Zr2IrPt3Si4 in P-4m2 by PET-OMat-S (machine-learned potential) => second-order elastic constant C44 59.38 GPa, Poisson's ratio (Voigt–Reuss–Hill average) 0.352, polycrystalline longitudinal elastic wave velocity v_l 4.951 km/s, transverse acoustic velocity v_T in polycrystalline form 2.363 km/s, Debye characteristic temperature from elastic data 312.8 K
YbLa2O4I in P4/mmm by DFT-PBEsol => second-order elastic constant C44 15.36 GPa, Poisson's ratio (Voigt–Reuss–Hill average) 0.285, polycrystalline longitudinal elastic wave velocity v_l 3.663 km/s, transverse acoustic velocity v_T in polycrystalline form 2.009 km/s, Debye characteristic temperature from elastic data 249.3 K
Hf5SnN8 in F-43m by DFT-PBEsol => second-order elastic constant C44 120.1 GPa, Poisson's ratio (Voigt–Reuss–Hill average) 0.300, polycrystalline longitudinal elastic wave velocity v_l 5.873 km/s, transverse acoustic velocity v_T in polycrystalline form 3.139 km/s, Debye characteristic temperature from elastic data 443.1 K
Re2Co2Pd2GaAl in P-4m2 by PET-OMat-S (machine-learned potential) => second-order elastic constant C44 63.84 GPa, Poisson's ratio (Voigt–Reuss–Hill average) 0.387, polycrystalline longitudinal elastic wave velocity v_l 4.774 km/s, transverse acoustic velocity v_T in polycrystalline form 2.050 km/s, Debye characteristic temperature from elastic data 288.4 K
Sr5EuMg2Ag4 in I4/mmm by SevenNet-l3i5 (machine-learned potential) => second-order elastic constant C44 12.34 GPa, Poisson's ratio (Voigt–Reuss–Hill average) 0.283, polycrystalline longitudinal elastic wave velocity v_l 2.992 km/s, transverse acoustic velocity v_T in polycrystalline form 1.645 km/s, Debye characteristic temperature from elastic data 170.4 K
Ga4AlSb5 in I-4m2 by PET-OMAD-S (machine-learned potential) => second-order elastic constant C44 35.39 GPa, Poisson's ratio (Voigt–Reuss–Hill average) 0.266, Vickers hardness (empirical model) 4.037 GPa, polycrystalline longitudinal elastic wave velocity v_l 3.976 km/s, transverse acoustic velocity v_T in polycrystalline form 2.245 km/s, Debye characteristic temperature from elastic data 243.0 K
Hg5S2Se2Te in I-4m2 by PET-OMat-S (machine-learned potential) => second-order elastic constant C44 21.04 GPa, Poisson's ratio (Voigt–Reuss–Hill average) 0.350, polycrystalline longitudinal elastic wave velocity v_l 2.864 km/s, transverse acoustic velocity v_T in polycrystalline form 1.377 km/s, Debye characteristic temperature from elastic data 147.8 K
NbTiMo2 in F-43m by DFT-PBEsol => second-order elastic constant C44 45.23 GPa, orientationally averaged unscreened plasma frequency 7.709 eV, mean ρ_0 × λ over crystal directions 5.205 10⁻¹⁶ Ω m², Poisson's ratio (Voigt–Reuss–Hill average) 0.371, polycrystalline longitudinal elastic wave velocity v_l 5.745 km/s, transverse acoustic velocity v_T in polycrystalline form 2.600 km/s
MgPbSSe in R3m by PET-OMAD-S (machine-learned potential) => second-order elastic constant C44 39.60 GPa, Poisson's ratio (Voigt–Reuss–Hill average) 0.275, polycrystalline longitudinal elastic wave velocity v_l 4.012 km/s, transverse acoustic velocity v_T in polycrystalline form 2.236 km/s, Debye characteristic temperature from elastic data 261.2 K
Na in Im-3m by HSEsol => second-order elastic constant C44 6.4 GPa, second-order elastic constant C66 6.4 GPa; vs experiment: C44 4.19 GPa (single crystal, 299 K, low reliability)
LaYAuZn in F-43m by DFT-HSE06 => second-order elastic constant C44 26.29 GPa, Poisson's ratio (Voigt–Reuss–Hill average) 0.333, polycrystalline longitudinal elastic wave velocity v_l 3.494 km/s, transverse acoustic velocity v_T in polycrystalline form 1.748 km/s, Debye characteristic temperature from elastic data 199.1 K
CrNiPd6 in P4/mmm by MACE-MPA-0 (machine-learned potential) (remark: not the ground state) => second-order elastic constant C44 95.22 GPa, Poisson's ratio (Voigt–Reuss–Hill average) 0.317, polycrystalline longitudinal elastic wave velocity v_l 4.784 km/s, transverse acoustic velocity v_T in polycrystalline form 2.476 km/s, Debye characteristic temperature from elastic data 336.7 K